First-principles data

crystal & space group & system & theory & remark & result \\
\hline
monoclinic F$_{6}$K$_{3}$Y & - & - & r²SCAN & - & bulk modulus K 35 GPa \\
Al$_{7}$LaPd$_{2}$Y$_{2}$ & R-3m, no. 166 & - & r²SCAN & - & CIE L* 78; a* coordinate in CIELAB color space 0.00; CIE 1976 b* coordinate 0.00; metric chroma C*$_{ab}$ 0.00 \\
Ba$_{2}$Mo$_{15}$Se$_{19}$ & R-3c, no. 167 & - & r²SCAN & - & avg. Bader charge (Ba) 1.56 e; avg. Bader charge (Mo) 0.82 e; avg. Bader charge (Se) -0.81 e \\
BNaO$_{8}$S$_{2}$ & P2/c, no. 13 & hole transport & r2SCAN + spin-orbit coupling & The holes are so heavy that they may hop rather than move in bands, which the calculation assumes & Seebeck coefficient (1e+18 cm⁻³ doping, 300 K) 671 uV/K; Seebeck coefficient (1e+19 cm⁻³ doping, 300 K) 473 uV/K; Seebeck coefficient (1e+20 cm⁻³ doping, 300 K) 277 uV/K; Seebeck coefficient (1e+21 cm⁻³ doping, 300 K) 102 uV/K \\
CdAl2SnO6 & P-3m1 & +2% biaxial strain in the (0001) plane & r2SCAN+D3(BJ) & doubtful & lattice constant c 12.54 angstrom; out-of-plane strain ε$_{⊥}$ for the (0001) orientation -6.218 % \\
O$_{6}$RuSb$_{2}$ & P4$_{2}$/mnm, no. 136 & 99Ru Mössbauer spectroscopy & r²SCAN & - & chemical isomer shift of Ru relative to ruthenium metal -0.80 mm/s; signed quadrupole coupling constant (QCC) of Ru -0.40 mm/s; Ru-site V$_{zz}$ -5.12 ×10²¹ V/m²; EFG asymmetry parameter η at the Ru site 0.17 \\
AgCs$_{4}$Cu$_{3}$ & Pmm2, no. 25 & - & GGA-PBEsol & - & lowest zone-center optical phonon frequency (negative if imaginary) 16.80 cm-1 \\
Fe2CoAl & Immm & (112) surface & r²SCAN & - & E$_{surf}$ 2.26 J/m2 \\